First-principles data

Within rev-vdW-DF2, trigonal MnTi<sub>2</sub>Se<sub>6</sub> (P-31m) (remark: the magnetic order is undecided) is found to have a maximum atomic magnetic moment μ<sub>max</sub> of 2.71 Bohr magnetons, a net magnetization of 0.17 T, a magnitude of the spin polarization at the Fermi level of 51 % and an energy of the lowest non-ferromagnetic order relative to the ferromagnetic state of -1 meV per magnetic atom. orthorhombic HfZrPt (Pnma) was studied in r2SCAN, where its EFG V<sub>zz</sub> (Hf) equals 13.6 ×10²¹ V/m², its electric field gradient asymmetry η at the hafnium nucleus equals 0.05, its magnitude of C<sub>Q</sub>(Hf) equals 1106 MHz, its maximum hafnium nuclear quadrupole resonance (NQR) frequency equals 237 MHz, its EFG V<sub>zz</sub> (Zr) equals -5.36 ×10²¹ V/m² and its electric field gradient asymmetry η at the zirconium nucleus equals 0.01.